Boltzmann equation in r²SCAN+rVV10 run on Sn2Te3 (R-3m) (remark: without scattering by electrons; metallic, and in good metals electrons carry most of the heat; the lattice part leaves out scattering by electrons, so may be too high) finished: κ_L,max/κ_L,min at room temperature (r2SCAN, BTE) = 2.94, smallest principal value of the lattice thermal conductivity tensor at room temperature from r²SCAN with van der Waals interactions = 0.78 W/(m K), Tr(κ_L)/3 at room temperature from DFT (r2SCAN) and the Boltzmann transport equation = 1.79 W/(m K)